DFT results

According to HSE06 with spin–orbit coupling, electron transport in orthorhombic barium carbonate (Pnma) has a Seebeck coefficient at 900 K (doping 1e+18 per cm³) of -626 μV/K, a Seebeck coefficient at 900 K (doping 1e+19 per cm³) of -428 μV/K, a Seebeck coefficient at 900 K (doping 1e+20 per cm³) of -236 μV/K and a Seebeck coefficient at 900 K (doping 1e+21 per cm³) of -82 μV/K.